{"formula": "Zn₂Cr₂O₇", "sg": "C2/c", "xc": "r2SCAN+U", "energy above hull [meV/atom]": 108, "states at Fermi level [per eV per atom]": 0.04, "unenhanced Sommerfeld coefficient [mJ/(mol K²)]": 1.1, "density [g/cm³]": 4.14}
{"formula": "Ba2Sr3Ca2", "sg": "C2/m", "xc": "r2SCAN", "energy above hull [meV/atom]": 14, "cohesive energy [eV/atom]": 1.95, "states at Fermi level [per eV per atom]": 0.50, "unenhanced Sommerfeld coefficient [mJ/(mol K²)]": 8.26, "density [g/cm³]": 2.66}
{"formula": "DyMg₃", "sg": "Fm3̄m", "xc": "r2SCAN", "energy above hull [meV/atom]": 0.0, "states at Fermi level [per eV per atom]": 0.46, "unenhanced Sommerfeld coefficient [mJ/(mol K²)]": 4.28, "density [g/cm³]": 4.04}
{"formula": "LaNbRuGe₂", "sg": "I4̄m2", "xc": "r2SCAN", "energy above hull [meV/atom]": 103, "cohesive energy [eV/atom]": 5.50, "states at Fermi level [per eV per atom]": 0.66, "unenhanced Sommerfeld coefficient [mJ/(mol K²)]": 7.80, "density [g/cm³]": 8.03}
{"formula": "YSc₃Te₂", "sg": "C2/m", "xc": "r2SCAN+rVV10", "energy above hull [meV/atom]": 62, "cohesive energy [eV/atom]": 4.61, "states at Fermi level [per eV per atom]": 0.43, "unenhanced Sommerfeld coefficient [mJ/(mol K²)]": 6.06, "density [g/cm³]": 5.15, "formation energy with spin-orbit coupling [eV/atom]": -0.936}
{"formula": "DyAlGe", "sg": "Cmcm", "xc": "r2SCAN", "energy above hull [meV/atom]": 0.0, "states at Fermi level [per eV per atom]": 0.26, "unenhanced Sommerfeld coefficient [mJ/(mol K²)]": 1.80, "density [g/cm³]": 7.22}
{"formula": "Rb₄Ce₃ThS₈", "sg": "R3̄m", "xc": "r2SCAN+rVV10", "energy above hull [meV/atom]": 17, "cohesive energy [eV/atom]": 5.03, "states at Fermi level [per eV per atom]": 0.64, "unenhanced Sommerfeld coefficient [mJ/(mol K²)]": 24.2, "density [g/cm³]": 4.43, "formation energy with spin-orbit coupling [eV/atom]": -2.074}
{"formula": "MnIrPt₆", "sg": "C2/m", "xc": "r2SCAN", "energy above hull [meV/atom]": 80, "cohesive energy [eV/atom]": 5.74, "states at Fermi level [per eV per atom]": 1.05, "unenhanced Sommerfeld coefficient [mJ/(mol K²)]": 19.84, "density [g/cm³]": 19.62, "formation energy with spin-orbit coupling [eV/atom]": -0.182}
{"formula": "LaFe2SiP", "sg": "I4mm", "xc": "r2SCAN", "energy above hull [meV/atom]": 182, "cohesive energy [eV/atom]": 4.95, "states at Fermi level [per eV per atom]": 0.37, "unenhanced Sommerfeld coefficient [mJ/(mol K²)]": 4.40, "density [g/cm³]": 6.19}
{"formula": "CaNi₄Sn₂", "sg": "I4/mcm", "xc": "r2SCAN", "energy above hull [meV/atom]": 0.0, "cohesive energy [eV/atom]": 4.20, "states at Fermi level [per eV per atom]": 0.57, "unenhanced Sommerfeld coefficient [mJ/(mol K²)]": 9.38, "density [g/cm³]": 7.48, "formation energy with spin-orbit coupling [eV/atom]": -0.316}
{"formula": "LaPtSb", "sg": "P6₃/mmc", "xc": "r2SCAN+rVV10", "energy above hull [meV/atom]": 0.0, "cohesive energy [eV/atom]": 5.70, "states at Fermi level [per eV per atom]": 0.26, "unenhanced Sommerfeld coefficient [mJ/(mol K²)]": 1.83, "density [g/cm³]": 10.02, "formation energy with spin-orbit coupling [eV/atom]": -1.298}
{"formula": "ThMgHg", "sg": "P6̄2m", "xc": "r2SCAN", "energy above hull [meV/atom]": 0.0, "cohesive energy [eV/atom]": 3.02, "states at Fermi level [per eV per atom]": 0.21, "unenhanced Sommerfeld coefficient [mJ/(mol K²)]": 1.50, "density [g/cm³]": 9.82, "formation energy with spin-orbit coupling [eV/atom]": -0.379}